Compound	Symmetry	Method	Net moment [μB/formula unit]
MnPdPtNi	Pmmm	DFT-LDA	4.60